Q: What does r2SCAN+rVV10 give for C8H6ClNO in No. 14?
A: The electron band mass is 2.90 m0.

Q: What does r2SCAN give for Ge2O7Sr2Zn melilite?
A: The electron band mass is 0.41 m0.